InAl2N3 (Cmc21) was studied in HSE06, where its unit cell volume equals 283.2 Å³ and its number of formula units Z equals 4.
Within PBEsol, monoclinic Zn3Hg3Se4Te2 (Cm) is found to have a conventional cell volume of 658.6 Å³ and a number of atoms in the cell of 24.
orthorhombic CaVO3 (Pnma) was studied in r2SCAN, where its unit-cell volume equals 213.2 Å³ and its number of atoms in the cell equals 20.
Within r2SCAN, orthorhombic In4GaP5 (indium gallium phosphide) (Imm2) is found to have a unit cell volume (20 atoms) of 491.0 Å³ and a volume per atom of 24.55 Å³.
Within r²SCAN+rVV10, orthorhombic K2PtP (potassium platinum phosphide) (Cmcm) is found to have a unit cell volume (Z = 4) of 405.3 Å³.
Within optB88-vdW, orthorhombic SrAl2Ge2 (strontium aluminum germanide) (Fmmm) (remark: doubtful: it relaxed to a cell whose proportions differ from the given one's by over 8%) is found to have a conventional cell volume (20 atoms) of 453.3 Å³.
tetragonal Ag4CuAl5 intermetallic (P4/mmm) was studied in MACE-MPA-0 (machine-learned potential), where its cell volume (10 atoms) equals 160.5 Å³.
Within r2SCAN, orthorhombic Hf3N4 (hafnium nitride) (Pbam) is found to have a unit-cell volume of 166.3 Å³ and a number of formula units Z of 2.
MgSc3O (Cmcm) was studied in r2SCAN, where its unit-cell volume equals 370.4 Å³ and its number of atoms in the cell equals 20.
trigonal SnTiZr19Sb12N3 (P312) was studied in PBEsol, where its unit cell volume (Z = 1) equals 715.7 Å³.
Within r²SCAN+rVV10, ZrW2O8 (P-3m1) (remark: doubtful: it relaxed to a cell whose proportions differ from the given one's by over 8%) is found to have a unit cell volume (Z = 1) of 166.6 Å³ and a volume per atom of 15.15 Å³.
cubic V2WTi intermetallic (Fm-3m) was studied in SevenNet-0 (machine-learned potential), where its unit-cell volume equals 237.3 Å³, its number of formula units Z equals 4 and its volume per atom equals 14.83 Å³.
Within PET-MAD-S 1.6 (machine-learned potential), In6N2P2SbAs (P1) is found to have a volume of the unit cell of 280.7 Å³ and a number of atoms in the cell of 12.
Within PBEsol, CsRbHgTe (I-4m2) is found to have a cell volume V of 323.0 Å³ and a number of atoms in the cell of 8.
rhombohedral Sn2Ge3 (tin germanide) (R3m) was studied in PET-OMat-S (machine-learned potential), where its unit cell volume (hexagonal axes) equals 865.9 Å³ and its number of formula units Z equals 6.
rhombohedral Cd2Zn5S7 (cadmium zinc sulfide) (R3m) was studied in PET-OMat-S (machine-learned potential), where its unit cell volume (hexagonal axes, 42 atoms) equals 916.5 Å³.
Within SevenNet-0 (machine-learned potential), Sr2ZrTiO6 (P4/mmm) is found to have a unit-cell volume (10 atoms) of 135.2 Å³.
Within HSE06, orthorhombic LaPtGaSi (lanthanum platinum gallium silicide) (Cmcm) is found to have a cell volume V (16 atoms) of 327.1 Å³.
Within PBE+D3(BJ), cubic SrI2 (strontium iodide) (Fm-3m) is found to have a conventional cell volume of 500.7 Å³ and a number of formula units Z of 4.
Within r2SCAN, monoclinic Lu2C2N4O (C2/c) is found to have a unit cell volume of 405.7 Å³ and a number of atoms in the cell of 36.
Within r2SCAN, Hg2Mg3S4Se (I-4m2) is found to have a unit cell volume of 492.5 Å³ and a number of atoms in the cell of 20.
Within r2SCAN, trigonal NaBi3Te2 (sodium bismuth telluride) (P-3m1) is found to have a unit-cell volume (6 atoms) of 201.4 Å³.
Within r2SCAN, tetragonal ScZr2InN (scandium zirconium indium nitride) (P4/mmm) is found to have a unit cell volume (Z = 1) of 90.30 Å³.
Within SevenNet-l3i5 (machine-learned potential), tetragonal KCuO (potassium copper oxide) (I4/mmm) is found to have a cell volume of 486.4 Å³, a number of atoms in the cell of 24 and a volume per atom of 20.27 Å³.